Calculated properties

Calculations on Cr2AlC (R3m) with PET-OMat-S (machine-learned potential) yield a unit cell volume (hexagonal axes, 12 atoms) of 133.1 Å³.

With optB88-vdW, we obtain for LaScAl₂O₆ (R32) a volume of the conventional unit cell (hexagonal axes, 30 atoms) of 316.6 Å³.

With DFT-r2SCAN, we obtain for CaUMo₄O₁₆ (P2/c) a conventional cell volume of 630.1 Å³ and a number of atoms in the cell of 44.

With CHGNet 0.3.0 (machine-learned potential), we obtain for Sc₃CoPt₂ (P4/mmm) a cell volume V of 102.7 Å³ and a number of formula units Z of 1.

Calculations on Au₂SiS₃ (Pnnm) with r2SCAN+rVV10 yield a volume of the conventional unit cell of 539.3 Å³ and a number of formula units Z of 4.

Calculations on BiZnPTe (R-3m) with PET-OMat-S+D3(BJ) (machine-learned potential) yield a unit-cell volume (hexagonal axes) of 600.9 Å³ and a number of formula units Z of 6.

With vdW-DF2, we obtain for Sr₄Ag (Pm3̄m) a unit cell volume (Z = 1) of 254.7 Å³.

With r2SCAN+rVV10, we obtain for LiBe₂(BO₃)Cl₂ (C2) a volume of the conventional unit cell of 256.0 Å³ and a number of atoms in the cell of 18.

Calculations on GeSi₂N₄ (R3̄) with r2SCAN+rVV10 yield a unit cell volume (hexagonal axes, Z = 18) of 1381 Å³ and a volume per atom of 10.96 Å³.

With MACE-MPA-0 (machine-learned potential), we obtain for Hf₂Cd (I4/mmm) a unit cell volume of 132.8 Å³ and a number of atoms in the cell of 6.

With r2SCAN+rVV10, we obtain for titanium(IV) oxyhydroxide (TiO(OH)₂) (Imm2) a cell volume V of 104.9 Å³ and a number of formula units Z of 2.

With r2SCAN+U, we obtain for Ca3Mn2O7 (I4/mmm) a unit-cell volume (Z = 2) of 265.0 Å³.

Calculations on Ti₃Pt₃Ge₂Si (Imm2) with DFT-PBEsol yield a cell volume (Z = 2) of 307.0 Å³.

Calculations on Zr₃Hf₃Ge₂P (P6̄2m) with DFT-PBEsol yield a unit-cell volume of 168.5 Å³ and a number of formula units Z of 1.

With r2SCAN+rVV10, we obtain for CaMg₂Au₂ (I4/mmm) a unit cell volume (10 atoms) of 219.5 Å³.

Calculations on La₂EuCaMg₂ (I4/mmm) with DFT-PBEsol yield a conventional cell volume (24 atoms) of 791.6 Å³ and a volume per atom of 32.98 Å³.

With DFT-HSE06, we obtain for stannite Ag₂ZnSiSe₄ (I4̄2m) a cell volume V of 390.5 Å³ and a number of formula units Z of 2.

Calculations on CdHgSeTe (R3m) with PBE+D3(BJ) yield a volume of the conventional unit cell (hexagonal axes) of 387.6 Å³ and a number of formula units Z of 3.

Calculations on GaBAs₂ (R3m) with PBEsol+D3 yield a volume of the conventional unit cell (hexagonal axes, Z = 3) of 217.3 Å³.

Calculations on Hg₅SSeTe₃ (Cm) with Stillinger-Weber (force field) yield a cell volume of 613.0 Å³ and a number of atoms in the cell of 20.

Calculations on CaNi4Zn (F-43m) with DFT-PBEsol yield a unit-cell volume (24 atoms) of 314.9 Å³ and a volume per atom of 13.12 Å³.

With DFT (LDA), we obtain for CaSi2 (I4/mmm) a unit cell volume (Z = 2) of 131.3 Å³.

Calculations on TiPt₃Cu₂ (P2/m) with DFT-PBEsol yield a unit cell volume (6 atoms) of 82.45 Å³ and a volume per atom of 13.74 Å³.

With SOGGA, we obtain for Sc3Pt2Ga (Immm) a unit cell volume (12 atoms) of 217.9 Å³ and a volume per atom of 18.16 Å³.